Calculated properties

Hf<sub>3</sub>GaC (No. 63) by DFT-r2SCAN -> S<sub>vib</sub>(50 K) 15.0 J/(mol K), S<sub>vib</sub>(100 K) 52.5 J/(mol K), S<sub>vib</sub>(200 K) 112.5 J/(mol K), S<sub>vib</sub>(298 K) 154.5 J/(mol K), S<sub>vib</sub>(600 K) 235.5 J/(mol K), S<sub>vib</sub>(1000 K) 298.0 J/(mol K)